Calculated properties

GGA-PBEsol predicts that SrAuNi4 (P-6m2) has a cell volume (Z = 1) of 91.87 Å³.
GGA-PBEsol gives MgCd3Se3Te (P3m1) a volume of the conventional unit cell (8 atoms) of 232.7 Å³.
MACE-MPA-0 (machine-learned potential) predicts that SrAg2Al2 (I4/mmm) has a unit cell volume of 224.3 Å³ and a number of atoms in the cell of 10.
GGA-PBEsol gives CaGeF6 (Fm-3m, No. 225) a unit cell volume of 529.1 Å³ and a number of atoms in the cell of 32.
PET-OMat-S (machine-learned potential) predicts that HfZrW2N4O4 (Cm, No. 8) has a cell volume (24 atoms) of 340.7 Å³.
rVV10 gives Nb5O2 (I4/mmm, No. 139) a unit cell volume (Z = 2) of 203.2 Å³.
r2SCAN+U+rVV10 gives CaMnI4 (C2/m, No. 12) a conventional cell volume of 445.2 Å³ and a number of atoms in the cell of 12.
optPBE-vdW gives Mo8IrRuPt4Ni2 (Imm2, No. 44) a unit-cell volume of 479.6 Å³, a number of atoms in the cell of 32 and a volume per atom of 14.99 Å³.
r²SCAN gives MnPaP2N6 (C2/c, No. 15) a cell volume (40 atoms) of 437.2 Å³ and a volume per atom of 10.93 Å³.
rev-vdW-DF2 gives SnMoS3Te (P3m1, No. 156) a unit cell volume (6 atoms) of 136.1 Å³ and a volume per atom of 22.68 Å³.
r²SCAN predicts that Y3MnAlS7 (P63, No. 173) has a cell volume of 499.2 Å³ and a number of formula units Z of 2.
r²SCAN gives ScAl2BC3 (P63/mmc, No. 194) a conventional cell volume (Z = 2) of 175.8 Å³ and a volume per atom of 12.56 Å³.
r²SCAN predicts that Ag2SeS (Cm, No. 8) has a conventional cell volume of 165.7 Å³ and a number of formula units Z of 2.
Hartree-Fock+SOC gives GaAlB2P4 (Amm2, No. 38) a unit cell volume of 263.1 Å³ and a number of formula units Z of 2.
r²SCAN predicts that SrSb2O6 (P63/mcm, No. 193) has a unit cell volume (18 atoms) of 263.0 Å³.
PET-MAD-S 1.6 (machine-learned potential) gives RbMgSb (P4/nmm, No. 129) a unit cell volume (6 atoms) of 202.8 Å³ and a volume per atom of 33.81 Å³.
GGA-PBEsol predicts that Eu4ClF7 (P-43m, No. 215) has a unit cell volume (Z = 1) of 206.3 Å³.
HSE gives Pb3Ta2O8 (R-3m) a conventional cell volume (hexagonal axes, Z = 3) of 639.1 Å³.
r2SCAN+D3(BJ) gives MgCd2ZnTe4 (I-4, No. 82) a volume of the conventional unit cell of 519.8 Å³, a number of atoms in the cell of 16 and a volume per atom of 32.49 Å³.
r²SCAN gives Th13N14 (P-1, No. 2) a cell volume V of 932.6 Å³ and a number of atoms in the cell of 54.
r2SCAN+rVV10 predicts that MgSn2P2 (P-3m1) has a unit-cell volume (Z = 1) of 111.2 Å³ and a volume per atom of 22.25 Å³.
r²SCAN predicts that NiCrF6 (R-3) has a unit cell volume (hexagonal axes) of 273.6 Å³, a number of atoms in the cell of 24 and a volume per atom of 11.40 Å³.
B3LYP gives KSbTe2 (P4mm, No. 99) a unit cell volume of 168.2 Å³ and a number of atoms in the cell of 4.
PET-MAD-S 1.6+D3(BJ) (machine-learned potential) gives BiBr3 (P21/c, No. 14) a unit-cell volume of 563.4 Å³ and a number of formula units Z of 4.